Simulation summary

Calculations on CoMnRuSn in F-43m, #216 with r2SCAN yield a plasma energy of 3.76 eV, a √⟨v_F²⟩ of 5.04 ×10⁵ m/s and a ρ·λ of 17.6 ×10⁻¹⁶ Ω m².